MgTiTe [P4/nmm, no. 129] by r2SCAN+rVV10 (remark: the magnetic order is undecided) => magnetization M 0.00 μ_B/atom
MoPd2Au [R-3m, no. 166] by r2SCAN => formation energy -0.03 eV atom⁻¹
Ba8CuZnGa2N8 [P-1, no. 2] by optB86b-vdW => mean atomic volume 22.0 Å3/atom
C4H5LiO6 [P21] by r2SCAN+rVV10 => conduction-band effective mass at 6° from the c axis 2.0 m₀, conduction-band effective mass 6° off the bc-plane normal 29 m₀, me* along b 30 m₀
half-Heusler HoPtSb, T = 600 K by r2SCAN => heat-carrier mean free path (median) 14 nm, median group velocity of heat-carrying phonons 1.8 km s⁻¹, thermal-conductivity-weighted median phonon lifetime 6.8 ps
lithium dichromate [Pnma, no. 62] by HSE06 => calculated band gap Eg 4.15 eV
BaCaVF6 [P-31c, no. 163] by r2SCAN+U => compression modulus 58 GPa
Rb6InAs3 [P21/m, no. 11] by r2SCAN+rVV10 => principal component of the electric field gradient at the indium site 23.8 ×10²¹ V/m², EFG asymmetry (In) 0.16, magnitude of the In quadrupole coupling constant 444 MHz, frequency of the uppermost In NQR line 73.8 MHz
Nb5Mn4Ru [P4/mmm, no. 123], ε_biax = +2% in the (001) plane by r2SCAN => mean in-plane stress σ∥ (positive = tensile) 8.875 GPa
BiCrF6 [R-3, no. 148] by HSE06 => ion-clamped dielectric constant 2.66, refr. index 1.63, linear birefringence 0.035, below-gap reflectance 0.058, αel 9.98 Å³ per formula unit
Fe7Si(111) slab [Pm-3, no. 200] by r2SCAN => surface formation energy 2.10 J m-2
Ba3S4I2 [C2/c, no. 15], I-site vacancy, Δμ from equilibrium with the host's decomposition products by r2SCAN+rVV10 with HSE06 band edges => formation energy for EF in the middle of the band gap 1.04 eV
La2YSnN [P4/mmm] by r2SCAN => product of resistivity and electron mean free path along the c direction 14.01 10⁻¹⁶ Ω m²
lead(II) oxide [Fmm2, no. 42] by r2SCAN+rVV10 => hole DOS effective mass 1.6 m₀, effective density of states for holes at T = 300 K 5.3e+19 cm⁻³, VB1–VB2 splitting 1.01 eV
rubidium niobate(210) slab [Pm-3m, no. 221] by r2SCAN+rVV10 => surface formation energy 0.94 J m-2
BaAg3Ga2 [C2/m] by r2SCAN => N_5d(EF) of Ba in states/(eV·Ba atom) 0.67, N_4d(EF) of Ag in states/(eV·Ag atom) 0.070, N_4s(EF) of Ga in states/(eV·Ga atom) 0.047, N_4p(EF) of Ga in states/(eV·Ga atom) 0.80
Ba2LuSbO6 [Fm-3m], (210) surface by r2SCAN => surface formation energy 1.41 J m-2
MgAl2Te3Se [P1, no. 1] by r2SCAN+rVV10 shifted to the HSE06 gap => direct absorption edge (α = 1 μm⁻¹) 3.22 eV, calculated absorption onset relative to the band gap 0.28 eV, direct absorption edge (α = 10 μm⁻¹) 3.62 eV, direct optical absorption coefficient α at λ = 589 nm 0.00 per μm, ideal solar cell efficiency for a 0.5 μm thick absorber with direct absorption only 3.1 %
TlRbLi2Te2 [P4mm, no. 99], using the CsRbLi2Te2 cell parameters by MACE-MPA-0 (machine-learned potential) => C44 1.66 GPa, VRH Poisson's ratio 0.284
RhPtZnIn [Pmmm, no. 47] by r2SCAN (remark: metallic, and in good metals electrons carry most of the heat) => Wiedemann–Franz estimate of κe at T = 300 K 100 W m-1 K-1, Pugh's ratio B/G 2.63, longitudinal sound velocity 4.59 km s⁻¹, transverse sound velocity 2.30 km s⁻¹, average sound velocity 2.58 km s⁻¹, Debye temperature 309 K, minimum lattice thermal conductivity 0.83 W m-1 K-1
Y2O2(O2) [C2/m] by an estimate of Ce³⁺'s light (r2SCAN+U ΔSCF and a learned potential's force constants) => Ce(III) luminescence Stokes shift (est.) 0.42 eV, estimated bandwidth of each component of the Ce³⁺ emission doublet at 300 K 299 meV
Sc3SiN [Pm-3m, no. 221] by r2SCAN => ε2^inter(3 eV) 9.7, ε2^inter(5 eV) 8.7
Ge3(PO4)F3 [P1, no. 1] by r2SCAN => lattice vibrational free energy at 50 K 64 meV per atom, lattice vibrational free energy at 100 K 61 meV per atom, lattice vibrational free energy at 200 K 46 meV per atom, lattice vibrational free energy at 298 K 23 meV per atom, lattice vibrational free energy at 600 K -84 meV per atom, lattice vibrational free energy at 1000 K -280 meV per atom
Al3SiCN3(0001) slab [P3m1, no. 156] by r2SCAN (remark: may be polar) => surface formation energy 3.49 J m-2
Bi4(BO3)4(O2) [P-1, no. 2] by r2SCAN => mean atomic volume 13.2 Å3/atom
manganese disulfide [P-3m1, no. 164], ε_biax = +3.6% in the (0001) plane by r2SCAN+rVV10 => N(E) within ~0.2 eV of EF 0.178 states/eV per atom, Fermi-surface average of vF 3.542 10⁵ m/s, spin polarisation in the vicinity of the Fermi level 89.70 %, max. atomic spin moment ms 3.330 μ_B, total energy per atom referenced to zero strain 19.79 meV per atom, mean in-plane stress σ∥ (positive = tensile) 4.587 GPa [lab value: unstrained MnS2 (pyrite, Pa-3): ordered moment = 5 μB (for Mn)]
ZnSnGe2Cl8 [P-1, no. 2] by r2SCAN+rVV10 => geometric thickness of one layer (without vdW radii) 5.64 Å, repeat distance per layer in the bulk 6.88 Å, minimum interatomic separation between neighbouring layers 3.20 Å
FePt2Zn [P4/mmm], +2.4% biaxial strain in the (001) plane by r2SCAN => magnetization M 0.93 μ_B/atom
KInSn2Br6 [C2/c] by r2SCAN+rVV10 => principal component of the electric field gradient at the potassium site 1.35 ×10²¹ V/m², EFG asymmetry (K) 0.21, magnitude of the K quadrupole coupling constant 1.96 MHz, frequency of the uppermost K NQR line 0.989 MHz, principal component of the electric field gradient at the indium site -2.57 ×10²¹ V/m², EFG asymmetry (In) 0.67
corundum-type V2O3 [R-3c], (10-11) surface, 7.9 Å film by r2SCAN+D3(BJ) => calculated band gap Eg 0.00 eV [lab value: bulk V2O3 (monoclinic, C2/c): optical gap = 0.66 eV (low-temperature insulating phase)]
4H-CdBr2(0001) [4H polytype] on top of tetragonal CuInSe2(101) by r2SCAN+rVV10 => work of separation per unit area 0.167 J m-2, shortest nearest-neighbor distance across the interface 3.47 Å, interface dipole (ID) -0.0278 eV
NiAg2Al4 [I4mm, no. 107] by r2SCAN => unit-cell parameter a 2.831 Å, unit-cell edge length c 26.33 Å